Calculated properties

Ra₄Ta₄O₁₁ in P4/mmm, tetragonal
functional: r2SCAN
volume of the unit cell (19 atoms): 283.5 Å³

VRuCoGa in P4mm
functional: HSE06
volume of the unit cell (Z = 1): 51.81 Å³

CoCuInSb in Pmn21
functional: vdW-DF3-opt2
volume of the unit cell (8 atoms): 133.5 Å³

Ba₄BiSb in I4mm, tetragonal
functional: LDA
volume of the unit cell: 481.1 Å³
number of atoms in the cell: 12

FeCoSi₄ in R3̄m, rhombohedral
functional: r2SCAN
volume of the unit cell (hexagonal axes, 18 atoms): 228.1 Å³

PtNi₃Ge₄ in R3, rhombohedral
functional: MACE-MPA-0 (machine-learned potential)
volume of the unit cell (hexagonal axes, Z = 3): 333.4 Å³

Cs₂K₂Mg₄Sb₃As in I4mm, tetragonal
functional: r2SCAN+SOC
volume of the unit cell: 807.4 Å³
number of atoms in the cell: 24

CsICl₂ in R3̄m, rhombohedral
functional: r2SCAN
volume of the unit cell (hexagonal axes): 435.1 Å³
number of atoms in the cell: 12

In31MoTe16Se32 in Cm
functional: r2SCAN+rVV10
volume of the unit cell (Z = 2): 5371 Å³
volume per atom: 33.57 Å³

zircon-type LaVO₄
functional: PBEsol
volume of the unit cell: 358.3 Å³
number of formula units Z: 4
volume per atom: 14.93 Å³

RbBi₃O₄I₂ in Amm2, orthorhombic
functional: r2SCAN
volume of the unit cell: 478.6 Å³
number of atoms in the cell: 20

Zn2(AsO4)(OH) in Pnnm
functional: r2SCAN+rVV10
volume of the unit cell (Z = 4): 422.3 Å³
volume per atom: 11.73 Å³

CaMnF₆ in C2/m, monoclinic
functional: PET-OMat-S+D3(BJ) (machine-learned potential)
volume of the unit cell (16 atoms): 249.1 Å³

Rb₂CuBr₇ in I4/mmm, tetragonal
functional: PBEsol
volume of the unit cell: 647.3 Å³
number of formula units Z: 2

CoIr2Si6 in P-3m1
functional: MACE-MPA-0 (machine-learned potential)
volume of the unit cell: 133.2 Å³
number of formula units Z: 1
volume per atom: 14.80 Å³

orthorhombic HoAlO₃
functional: HSE06
volume of the unit cell: 200.8 Å³
number of atoms in the cell: 20

SrInN in P4/nmm, tetragonal
functional: PET-OMAD-S (machine-learned potential)
volume of the unit cell (Z = 2): 122.0 Å³

Ca2Cu3Ga in P63/mmc
functional: PET-MAD-S 1.6 (machine-learned potential)
volume of the unit cell: 212.9 Å³
number of formula units Z: 2
volume per atom: 17.74 Å³

Ba₂La₃Ti₃NbO₁₅ in P3c1, trigonal
functional: HSE06
volume of the unit cell: 632.2 Å³
number of formula units Z: 2

Pt6InAl in P4/mmm
functional: PET-OMat-S (machine-learned potential)
volume of the unit cell: 126.6 Å³
number of atoms in the cell: 8

RuTa3S8 in Imm2
functional: r2SCAN
volume of the unit cell: 478.1 Å³
number of atoms in the cell: 24

In5Al2Sb7 in I-4m2
functional: r2SCAN
volume of the unit cell: 936.4 Å³
number of atoms in the cell: 28

CuCr₂Te₄ in Fd3̄m, cubic
functional: r2SCAN
volume of the unit cell: 1406 Å³
number of formula units Z: 8

Y₂GeC in R3̄m, rhombohedral
functional: PET-OMat-S (machine-learned potential)
volume of the unit cell (hexagonal axes, Z = 3): 249.9 Å³

Co5Pd3 in R3m
functional: r2SCAN
volume of the unit cell (hexagonal axes): 301.8 Å³
number of formula units Z: 3
volume per atom: 12.58 Å³

NbNBr₂ in P2₁/m, monoclinic
functional: r2SCAN+rVV10
volume of the unit cell (Z = 2): 184.7 Å³
volume per atom: 23.09 Å³

W₂B in I4/mcm, tetragonal
functional: PBEsol
volume of the unit cell (Z = 4): 145.6 Å³
volume per atom: 12.13 Å³

LaPdGe2 in Cmcm
functional: PET-OMat-S (machine-learned potential)
volume of the unit cell: 343.8 Å³
number of atoms in the cell: 16
volume per atom: 21.49 Å³

LiOH in R3m, rhombohedral
functional: r2SCAN
volume of the unit cell (hexagonal axes, 9 atoms): 68.40 Å³

Y₃CCl in C2/m, monoclinic
functional: r2SCAN
volume of the unit cell: 443.6 Å³
number of atoms in the cell: 20

Pb2TiSnO6 in P4/mmm
functional: PBEsol
volume of the unit cell: 127.9 Å³
number of atoms in the cell: 10

RuAsP in Pmn2₁, orthorhombic
functional: PET-OMat-S (machine-learned potential)
volume of the unit cell (6 atoms): 95.45 Å³